First-principles data

compound  symmetry  functional  result
Ru2IrO6  P-3m1  rMS-RPBEl  conventional cell volume 86.48 Å³; number of atoms in the cell 9
Y3LuO6  P3m1  DFT-HSE06  cell volume V (Z = 1) 132.9 Å³
MgSc3GeN5  Cm  DFT-r2SCAN  volume of the conventional unit cell (20 atoms) 214.4 Å³; volume per atom 10.72 Å³
rocksalt YP  Fm-3m  DFT (LDA)  volume of the unit cell (8 atoms) 171.5 Å³
HfFe4Pd  F-43m  MACE-MPA-0 (machine-learned potential)  volume of the conventional unit cell 329.2 Å³; number of formula units Z 4
NaCl-type MgTe  -  MS-PBEl  unit-cell volume (Z = 4) 212.8 Å³
BHSe  P63mc  HSE06+D3  conventional cell volume 82.74 Å³; number of formula units Z 2
Y2CuAl7  P4mm  DFT-r2SCAN  unit cell volume (10 atoms) 188.7 Å³
C7H6ClNO2  P-1  rVV10  volume of the unit cell (34 atoms) 346.4 Å³
MoSi  Pnma  DFT-r2SCAN  volume of the conventional unit cell 111.9 Å³; number of formula units Z 4; volume per atom 13.99 Å³
Ba15PbO4F24  Cm  PBE0  conventional cell volume 1889 Å³; number of formula units Z 2
Rb2Se5  C2/m  WC  unit cell volume (Z = 2) 427.4 Å³; volume per atom 30.53 Å³
Au2Si3Bi  P-1  DFT-r2SCAN  unit cell volume (72 atoms) 1599 Å³
MgGa2SnAs4  I-42m  HSEsol  volume of the conventional unit cell 393.0 Å³; number of formula units Z 2
Hf2VS6  R-3  rVV10  conventional cell volume (hexagonal axes, Z = 3) 570.2 Å³
ThPd2  I4/mmm  DFT-r2SCAN  volume of the conventional unit cell 251.3 Å³; number of formula units Z 4
MnNiCl2I2  Cm  rev-vdW-DF2  unit cell volume 308.7 Å³; number of formula units Z 2
Cd2Hg5Te7  R3m  DFT-PBEsol  cell volume (hexagonal axes) 1445 Å³; number of atoms in the cell 42
beta′-AgZn  Pm-3m  DFT-r2SCAN  cell volume V (Z = 1) 31.09 Å³
wurtzite GeC  -  GFN1-xTB (tight binding)  unit-cell volume 49.72 Å³; number of atoms in the cell 4
SrMoIr  P4/nmm  SCAN  cell volume V 142.3 Å³; number of atoms in the cell 6; volume per atom 23.71 Å³
Y2CoS  P21/m  DFT-r2SCAN  volume of the unit cell 170.3 Å³; number of formula units Z 2
TaPd  P4/mmm  DFT-r2SCAN  conventional cell volume 32.09 Å³; number of atoms in the cell 2
AcAg2BSe4  I222  DFT-PBEsol  unit cell volume (16 atoms) 353.1 Å³; volume per atom 22.07 Å³
Tm2TiO5  Cmcm  DFT-r2SCAN  volume of the unit cell 446.1 Å³; number of formula units Z 4
In5SbP2S3  Pmm2  PET-OMat-S (machine-learned potential)  unit cell volume 324.7 Å³; number of atoms in the cell 11
ScGe  P21/m  DFT-PBEsol  volume of the unit cell (4 atoms) 74.28 Å³
Mo2SSe2Te  P3m1  r2SCAN+D3(BJ)  volume of the conventional unit cell 125.0 Å³; number of formula units Z 1
ordered GeSe0.75S0.25  P-1  r2SCAN+D4  unit cell volume 372.8 Å³; number of atoms in the cell 16
B3NAs2  P3m1  DFT-PBE  conventional cell volume 136.4 Å³; number of formula units Z 2
CdIn2SnAs4  I-42m  DFT-PBEsol  unit cell volume (16 atoms) 449.1 Å³
CuAu2AgIn  P3m1  SevenNet-0 (machine-learned potential)  cell volume V (5 atoms) 97.05 Å³